First-principles data

[r²SCAN+U] monoclinic NaCrTi₂O₆ [C2/c, #15]: Néel transition temperature = 21 K, mean-field transition temperature T_MF = 32 K, Curie-Weiss temperature θ_CW = 6.9 K, energy span of the magnon dispersion = 8.7 meV, largest spin-wave velocity = 1.6 km/s, velocity of the slowest spin waves = 1.2 km/s
[r2SCAN] trigonal NaHf₂N₃ [P3̄m1, #164], Ag_{Na} defect, substituted fraction x = 1/4: substitutional energy = 2.40 eV
[PBEsol] tetragonal lithium hexafluorotitanate [P4₂/mnm, #136], at a pressure of 9 GPa: calculated E_g = 4.57 eV
[HSE06] tetragonal Na₃TaSe₄ [I4̄2m, #121], at a pressure of 1.5 GPa: calculated E_g = 3.13 eV